First-principles data

La<sub>6</sub>PdZn<sub>2</sub> (P-62m)
functional: r2SCAN meta-GGA
crystal density: 6.75 g/cm^3